hexagonal Li4BaSb2 [P63/mmc] (temperature: 600, bands: hse06, doping: 20) was studied in Boltzmann transport at a constant relaxation time (r2SCAN's bands fitted to HSE06's, with spin-orbit coupling), where its CRTA Seebeck coefficient α at a p-type carrier density of 10²⁰ cm⁻³ and 600 K equals 168 μV/K, its conductivity effective mass at a hole concentration of 10²⁰ cm⁻³ and 600 K equals 0.70 m_0, its p-type Nv*K* at 600 K and a carrier density of 10²⁰ cm⁻³ equals 1.2, its maximum p-type power factor at 600 K (τ = 10 fs) equals 15.6 μW/(cm K²), its doping-optimized p-type power factor along the most favorable axis at 600 K for a 10 fs scattering time equals 17.6 μW/(cm K²) and its best-to-worst-axis S²σ ratio at 600 K, at the hole concentration that maximizes the best-axis S²σ equals 1.5. Within Boltzmann transport at a constant relaxation time (r2SCAN's bands fitted to HSE06's, without spin-orbit coupling), beta-BiI [C2/m] (temperature: 600, bands: hse06, doping: 20) is found to have a CRTA Seebeck coefficient α at a p-type carrier density of 10²⁰ cm⁻³ and 600 K of 203 μV/K, a conductivity effective mass at a hole concentration of 10²⁰ cm⁻³ and 600 K of 0.94 m_0, a p-type Nv*K* at 600 K and a carrier density of 10²⁰ cm⁻³ of 1.2, a maximum p-type power factor at 600 K (τ = 10 fs) of 13.2 μW/(cm K²), a doping-optimized p-type power factor along the most favorable axis at 600 K for a 10 fs scattering time of 23.9 μW/(cm K²) and a best-to-worst-axis S²σ ratio at 600 K, at the hole concentration that maximizes the best-axis S²σ of 5.2. hexagonal lithium hydride [P63/mmc] (temperature: 600, bands: hse06, doping: 20) was studied in Boltzmann transport at a constant relaxation time (r2SCAN's bands fitted to HSE06's, with spin-orbit coupling), where its CRTA Seebeck coefficient α at a p-type carrier density of 10²⁰ cm⁻³ and 600 K equals 204 μV/K, its conductivity effective mass at a hole concentration of 10²⁰ cm⁻³ and 600 K equals 0.51 m_0, its p-type Nv*K* at 600 K and a carrier density of 10²⁰ cm⁻³ equals 3.0, its maximum p-type power factor at 600 K (τ = 10 fs) equals 25.1 μW/(cm K²), its doping-optimized p-type power factor along the most favorable axis at 600 K for a 10 fs scattering time equals 64.0 μW/(cm K²) and its best-to-worst-axis S²σ ratio at 600 K, at the hole concentration that maximizes the best-axis S²σ equals 11.4. orthorhombic Mg2RuH4 [Cmcm] (temperature: 600, bands: hse06, doping: 20) was studied in Boltzmann transport at a constant relaxation time (r2SCAN's bands fitted to HSE06's, with spin-orbit coupling), where its CRTA Seebeck coefficient α at a p-type carrier density of 10²⁰ cm⁻³ and 600 K equals 138 μV/K, its conductivity effective mass at a hole concentration of 10²⁰ cm⁻³ and 600 K equals 0.55 m_0, its p-type Nv*K* at 600 K and a carrier density of 10²⁰ cm⁻³ equals 1.1, its maximum p-type power factor at 600 K (τ = 10 fs) equals 9.8 μW/(cm K²), its doping-optimized p-type power factor along the most favorable axis at 600 K for a 10 fs scattering time equals 19.8 μW/(cm K²) and its best-to-worst-axis S²σ ratio at 600 K, at the hole concentration that maximizes the best-axis S²σ equals 5.6. Within Boltzmann transport at a constant relaxation time (r2SCAN's bands fitted to HSE06's, with spin-orbit coupling), BiTeI [P3m1] (temperature: 600, bands: hse06, doping: 20) is found to have a CRTA Seebeck coefficient α at a p-type carrier density of 10²⁰ cm⁻³ and 600 K of 161 μV/K, a conductivity effective mass at a hole concentration of 10²⁰ cm⁻³ and 600 K of 0.53 m_0, a p-type Nv*K* at 600 K and a carrier density of 10²⁰ cm⁻³ of 1.6, a maximum p-type power factor at 600 K (τ = 10 fs) of 20.1 μW/(cm K²), a doping-optimized p-type power factor along the most favorable axis at 600 K for a 10 fs scattering time of 24.5 μW/(cm K²) and a best-to-worst-axis S²σ ratio at 600 K, at the hole concentration that maximizes the best-axis S²σ of 2.1.